Computed values

trigonal PuCm2O6 (#164) | r²SCAN+U | imaginary part of the dielectric constant due to interband transitions at 3 eV 2.4 | imaginary part of the dielectric constant due to interband transitions at 5 eV 4.6
hexagonal NdRh3Si2 (#191) | r²SCAN | imaginary part of the dielectric constant due to interband transitions at 3 eV 11 | imaginary part of the dielectric constant due to interband transitions at 5 eV 6.5
cubic AgPd5Se8 (#216) | r²SCAN | imaginary part of the dielectric constant due to interband transitions at 0.5 eV 23 | imaginary part of the dielectric constant due to interband transitions at 0.75 eV 26 | imaginary part of the dielectric constant due to interband transitions at 1 eV 36 | imaginary part of the dielectric constant due to interband transitions at 1.25 eV 27 | imaginary part of the dielectric constant due to interband transitions at 1.5 eV 27 | imaginary part of the dielectric constant due to interband transitions at 2 eV 18
tetragonal BaGa2Sn2 (#139) | r²SCAN | imaginary part of the dielectric constant due to interband transitions at 3 eV 19 | imaginary part of the dielectric constant due to interband transitions at 5 eV 4.7